Calculated properties

DFT-r2SCAN gives Na₂Pt(SeO₃)₂ [C2/m] an average QTAIM atomic volume of Na of 8.6 Å^3, an average QTAIM atomic volume of Pt of 24.4 Å^3, an average QTAIM atomic volume of Se of 17.2 Å^3 and an average QTAIM atomic volume of O of 15.3 Å^3. DFT-r2SCAN predicts that barium tetraphosphate [P-1] (T/K = 300) has a third- to second-order force ratio F3/F2 in percent at classical thermal displacements of 14. r2SCAN+rVV10 predicts that WSi₂(110) grown on CaMg₂N₂(0001) has a minimum distance across the interface d_min of 1.83 Å and an interface dipole potential of 1.50 eV. DFT-HSE06 predicts that Ta₂Nb₃CN₄ [P-6m2] has a near-Fermi-level density of states (DOS, window half-width ≈ 0.2 eV) of 0.203 states/eV per atom. DD-RSH-CAM gives an O-site vacancy (VO) in La₃YO₆ [Ia-3] (remark: further charges may be stable) a PL band width W(300 K) for hole capture by the +1 state of 0.57 eV. DFT-r2SCAN predicts that Sc₆As₂PSe₃ [C2/m] (remark: metallic, and in good metals electrons carry most of the heat) has a B/G of 1.48, a longitudinal sound velocity of 6.02 km/s, a speed of sound (transverse waves) of 3.59 km/s, an average sound speed v_avg of 3.97 km/s, a θD of 434 K and a minimum lattice thermal conductivity κ_min of 0.99 W m⁻¹ K⁻¹. DFT-HSE06 gives Y₆ReO₁₂ [R-3] a calculated lowest direct bandgap of 1.66 eV. DFT-r2SCAN gives Rh₅ZnGa₆ [Immm] an EFG tensor eigenvalue Vzz for Zn of 8.63 ×10²¹ V/m², an asymmetry parameter η of the Zn EFG tensor of 0.67, an absolute value of eQV_zz/h at the zinc nucleus of 25.5 MHz and a highest Zn NQR frequency of 7.12 MHz. r2SCAN+rVV10 gives monoclinic HfO₂(111) grown on LaCuO₂(01-12) a separation work of 1.47 J/m^2, a minimum distance across the interface d_min of 2.06 Å and an interface dipole potential of 1.68 eV. DFT-r2SCAN predicts that Fe₁₂SiB₅ [Immm] has a mean net atomic charge of Fe from Bader analysis of 0.32 e, a mean net atomic charge of Si from Bader analysis of -0.39 e and a mean net atomic charge of B from Bader analysis of -0.68 e. r2SCAN with spin–orbit coupling gives NaLiCeCl₆ [P-31c] a spin-orbit-induced spin splitting in the valence band of 0.00 meV, a valence-band linear Rashba/Dresselhaus spin-splitting coefficient of 0.00 eV Å, an energy separation of the spin-split conduction bands of 0.00 meV and a conduction band spin splitting parameter αc of 0.00 eV Å. DFT-r2SCAN gives Ni₂ZnAl [P4/mmm] an intraband plasma frequency of 6.27 eV, a Fermi velocity vF (rms) of 5.99 ×10⁵ m/s, a ρλ of 7.68 ×10⁻¹⁶ Ω m², a minimum unscreened plasma frequency of 6.26 eV, an ωp,max of 6.28 eV and a ρ × λ (best axis) of 7.63 ×10⁻¹⁶ Ω m². r2SCAN+rVV10, against HSE06's band edges gives interstitial Na in AsS [Pbcn] a depth of the donor charge transition level from the CBM of 0.31 eV, an energy of the defect's acceptor level (E_VBM = 0) of 0.90 eV and an energy separation between the deepest defect level and the nearest band edge of 0.31 eV. DFT-r2SCAN predicts that Sr₃Mg₂Au₃Sn [Amm2] has an EFG tensor eigenvalue Vzz for Mg of 0.75 ×10²¹ V/m², an asymmetry parameter η of the Mg EFG tensor of 0.20, an absolute value of eQV_zz/h at the magnesium nucleus of 3.60 MHz, a highest Mg NQR frequency of 1.07 MHz, an EFG tensor eigenvalue Vzz for Sn of -8.55 ×10²¹ V/m² and an asymmetry parameter η of the Sn EFG tensor of 0.85. r2SCAN+rVV10 shifted to the HSE06 gap predicts that Ca₃SnSe₄ [Cmmm] has a calculated energy difference ΔE (absorption onset minus band gap) of 0.13 eV, a direct absorption onset at α = 10 μm⁻¹ of 3.13 eV, a 589 nm absorption coefficient due to k-conserving transitions of 0.00 per μm and an ideal solar conversion efficiency of a 0.5 micron thick PV cell without phonon-assisted absorption of 11.6 %. DFT-HSE06 gives GeSiCSn [Cc] a lowest zone-centre optic mode frequency (negative when imaginary) of 102.3 1/cm. DFT-r2SCAN gives TiRu3C [Pm-3m] a crystal density of 9.423 g cm⁻³, a mean nearest-neighbour distance of 2.165 Å, a length of lattice vector a of 4.000 Å and a mean distance d_avg of the 12 nearest atoms from the Ti site of 2.828 Å. r2SCAN, for the best-conducting or the mean polarisation gives HfRhSn [P-62c] (remark: above a zero of ε1 at 0.35 eV that is too damped to count) an energy of the first plasmon for the polarisation of highest conductivity or averaged over polarisations of 16.52 eV. r2SCAN+U predicts that CoMnCr2O6 [R3] has an average QTAIM atomic volume of Co of 8.9 Å^3, an average QTAIM atomic volume of Mn of 6.9 Å^3, an average QTAIM atomic volume of Cr of 7.7 Å^3 and an average QTAIM atomic volume of O of 11.0 Å^3. SOGGA gives Rh₂Ni₅Al₇ [P2/m] a near-Fermi-level density of states (DOS, window half-width ≈ 0.4 eV) of 0.438 states/eV per atom. DFT-PBEsol predicts that Rb₆Cl₂I₃Br [C2] has a V/N of 42.5 Å³/atom. r2SCAN+rVV10 predicts that Rb₅AmO₄ [Pmmn] has a heat of formation of -1.71 eV per atom. DFT-r2SCAN predicts that CuSnAsS₄ [Imma] has a B/G of 2.27, a longitudinal sound velocity of 5.25 km/s, a speed of sound (transverse waves) of 2.77 km/s, an average sound speed v_avg of 3.09 km/s, a θD of 338 K and a minimum lattice thermal conductivity κ_min of 0.81 W m⁻¹ K⁻¹. r2SCAN+U gives Co₂GaF₇ [P2₁2₁2] a heat of formation of -2.57 eV per atom.